At the r2SCAN+rVV10 level, TiAl2Mn5K3O16 in P-1 shows a mass density of 3.85 g/cm³, an energy relative to the most stable decomposition products of 34 meV/atom and an E_coh per atom of 5.37 eV atom⁻¹.
According to r2SCAN meta-GGA, InAl5P3Bi3 in P3m1 has a mass density of 5.024 g/cm³, an avg. NN distance r_NN of 2.512 angstrom, an a-axis lattice constant of 4.200 angstrom, a c-axis length of 20.97 angstrom and a mean Bi-site bond distance (CN = 4) of 2.708 angstrom.
According to r2SCAN+U, lithium manganese oxide (Li9Mn7O16) in P-1 has a mass density of 4.10 g/cm³ and an energy relative to the most stable decomposition products of 29 meV/atom.
According to r2SCAN+rVV10, RhVS4 in Pnma has a mass density of 4.61 g/cm³ and an E_coh per atom of 4.61 eV atom⁻¹.
At the r2SCAN meta-GGA level, amorphous Fe0.74B0.13Co0.07Nb0.06 (remark: a learned potential made the glass) shows a ρ of 7.657 g/cm³, an average atomic coordination of 12.48, an avg. bond length of 2.541 angstrom and a formation energy of 0.055 eV atom⁻¹.
According to r2SCAN meta-GGA, ordered BaSn0.5Ge0.5O3 in P6_3/mmc has a mass density of 6.94 g/cm³, an energy relative to the most stable decomposition products of 39 meV/atom and an E_coh per atom of 5.27 eV atom⁻¹.
At the r2SCAN meta-GGA level, gold indium tin silicide (Au2InSn2Si3) in P-3m1 shows a mass density of 7.44 g/cm³, an energy relative to the most stable decomposition products of 116 meV/atom, an E_coh per atom of 3.72 eV atom⁻¹ and a density of states at the Fermi energy of 0.29 per eV per atom.
According to r2SCAN meta-GGA, Sc2Co3Ru intermetallic in P6_3/mmc has a mass density of 7.10 g/cm³.
At the r2SCAN meta-GGA level, gallium vanadium oxide (Ga4V2O11) in P2_1/c shows a mass density of 4.24 g/cm³, an energy relative to the most stable decomposition products of 91 meV/atom and an E_coh per atom of 5.22 eV atom⁻¹.
According to r2SCAN meta-GGA, amorphous Fe0.67B0.19Nb0.07Ti0.07 (remark: a learned potential made the glass) has a ρ of 7.24 g/cm³.
According to r2SCAN+rVV10, amorphous Si0.65Al0.35O1.82 (remark: a learned potential made the glass) has a ρ of 2.412 g/cm³, a Young's modulus of elasticity of 83.559 GPa, an average cation coordination number of 4.068, an avg. bond length of 1.678 angstrom and a formation energy of -3.001 eV atom⁻¹.
At the r2SCAN meta-GGA level, amorphous Co74B26 (remark: a learned potential made the glass) shows a ρ of 8.21 g/cm³.